We ran GGA-PBEsol on D022 hafnium trialuminide (space group I4/mmm, no. 139) and found that its conventional cell volume (Z = 2) is 135.3 Å³.

When Li3YAs2 (space group C2/m, no. 12) is calculated with N12, the conventional cell volume (12 atoms) is 200.2 Å³.

We ran r²SCAN on ReAlGe (space group P4/nmm, no. 129) and found that its conventional cell volume is 85.98 Å³ and its number of formula units Z is 2.

We ran r²SCAN on elpasolite Rb2NaYF6 and found that its conventional cell volume (40 atoms) is 688.8 Å³.

We ran r²SCAN on Ti6Al2InN3 (space group C2/m) and found that its conventional cell volume is 325.2 Å³ and its number of formula units Z is 2.

When Tl2TeAt4 (space group I4/mmm, no. 139) is calculated with r2SCAN+rVV10, the conventional cell volume is 606.8 Å³ and the number of formula units Z is 2.

When potassium difluorodioxoiodate (space group Pca21, no. 29) is calculated with GGA-PBEsol, the conventional cell volume (Z = 4) is 414.9 Å³.

When Al3InN4 (space group Pm-3m, no. 221) is calculated with r²SCAN, the conventional cell volume is 77.04 Å³ and the number of formula units Z is 1.

When AgVOF4 (space group P21/c) is calculated with r²SCAN, the conventional cell volume (28 atoms) is 365.1 Å³.

When TaHfMoRh (space group P4mm) is calculated with vdW-DF3-opt2, the conventional cell volume is 66.99 Å³, the number of atoms in the cell is 4 and the volume per atom is 16.75 Å³.

When TiAlN2 (space group P-4m2, no. 115) is calculated with GGA-PBE, the conventional cell volume is 46.16 Å³, the number of atoms in the cell is 4 and the volume per atom is 11.54 Å³.

When Tl2Hg3Se4 (space group C2/c) is calculated with OFR2, the conventional cell volume (36 atoms) is 996.8 Å³.

We ran rSCAN on RuSi2 (space group Fm-3m, no. 225) and found that its conventional cell volume is 179.8 Å³ and its number of formula units Z is 4.

When marcasite-type rhodium dinitride is calculated with r²SCAN, the conventional cell volume is 55.26 Å³, the number of formula units Z is 2 and the volume per atom is 9.210 Å³.

We ran DFT-LDA on Hf3Se4Te2 (space group P3m1, no. 156) and found that its conventional cell volume (Z = 1) is 221.9 Å³.

When CrSn2 (space group I4/mcm) is calculated with SevenNet-0 (machine-learned potential), the conventional cell volume (Z = 4) is 237.1 Å³.

When PtIrTe2 (space group R3m, no. 160) is calculated with r2SCAN+D4, the conventional cell volume (hexagonal axes, Z = 3) is 274.4 Å³.

When In4P2AsSb (space group I-4, no. 82) is calculated with HSE, the conventional cell volume (16 atoms) is 456.0 Å³.

When YScAgIn (space group F-43m, no. 216) is calculated with GGA-PBEsol, the conventional cell volume (16 atoms) is 361.8 Å³.

When YScSn2 (space group Amm2, no. 38) is calculated with MS-B86bl, the conventional cell volume (8 atoms) is 206.3 Å³.

When NbRu2Zn (space group P4/mmm) is calculated with r²SCAN, the conventional cell volume is 58.20 Å³, the number of atoms in the cell is 4 and the volume per atom is 14.55 Å³.

When YGaO3 (space group R3c, no. 161) is calculated with GGA-PBE, the conventional cell volume (hexagonal axes, 30 atoms) is 352.0 Å³ and the volume per atom is 11.73 Å³.

We ran r²SCAN on RuNb2O6 (space group P321, no. 150) and found that its conventional cell volume (27 atoms) is 298.9 Å³.

When Ni2ZnCu (space group Fm-3m, no. 225) is calculated with GGA-PBEsol, the conventional cell volume is 178.3 Å³, the number of atoms in the cell is 16 and the volume per atom is 11.14 Å³.